When monoclinic SrAl2O4 (P2_1/m) is calculated with DFT (r2SCAN) (remark: doubtful), the orientationally averaged effective hole mass (harmonic average) is 1.059 m₀.
We ran HLE16 on trigonal GaAsSiS (P3m1) and found that its orientationally averaged effective hole mass (harmonic average) is 0.617 m₀.
When Cs4Au2PBi (Amm2) is calculated with MS0, the orientationally averaged effective hole mass (harmonic average) is 1.051 m₀ and the median of the optical transition energies is 3.338 eV.
We ran vdW-DF-cx on monoclinic RbVBr6 (C2/m) (remark: doubtful: the gap is so narrow that the bands may be inverted) and found that its orientationally averaged effective hole mass (harmonic average) is 0.721 m₀.
When rhombohedral NaLiCa2Cl6 (R3) (2/2 superlattice) is calculated with hybrid DFT (HSE06), the orientationally averaged effective hole mass (harmonic average) is 1.446 m₀.
When triclinic YBi2ScO6 (P1) is calculated with DFT (r2SCAN) (remark: doubtful), the orientationally averaged effective hole mass (harmonic average) is 2.693 m₀.
When tetragonal CaTiO3 perovskite (+1.5% [110] uniaxial strain, lateral dimensions fixed) is calculated with AM05 (remark: doubtful), the orientationally averaged effective hole mass (harmonic average) is 1.901 m₀.
When monoclinic PbTiAs2O8 (C2/m) (+3% equibiaxial strain in (010)) is calculated with hybrid DFT (HSE06) (remark: doubtful), the orientationally averaged effective hole mass (harmonic average) is 2.237 m₀.